First-principles data

According to r2SCAN, monoclinic ordered BeGeAs0.5P1.5 [C2] has a constant-volume heat capacity (Cv, 50 K) of 12.4 J/(mol K), a constant-volume heat capacity (Cv, 100 K) of 34.0 J/(mol K), a constant-volume heat capacity (Cv, 200 K) of 65.2 J/(mol K), a constant-volume heat capacity (Cv, 298 K) of 80.0 J/(mol K), a constant-volume heat capacity (Cv, 600 K) of 94.0 J/(mol K) and a constant-volume heat capacity (Cv, 1000 K) of 97.6 J/(mol K).